TM run on CaBaNH (space group P6₃mc, hexagonal) finished: cell volume V = 152.9 Å³, number of formula units Z = 2
r²SCAN run on HgSnS₂ (space group P3̄m1, trigonal) finished: cell volume V (Z = 1) = 106.9 Å³
r²SCAN run on SrLi₂GeS₄ (space group I4̄2m, tetragonal) finished: cell volume V (Z = 2) = 338.2 Å³
r²SCAN run on PdRb₂F₄ (space group P4/mmm, tetragonal) finished: cell volume V (Z = 1) = 146.0 Å³, volume per atom = 20.85 Å³